First-principles data

Q: What does DFT-r2SCAN give for LaPt2Ga2 in P4/nmm?
A: The unit cell volume is 195.3 Å³ and the number of atoms in the cell is 10.

Task: estimate the DFT-r2SCAN result for BeGePAs in I212121.
Answer: unit cell volume (16 atoms) 297.5 Å³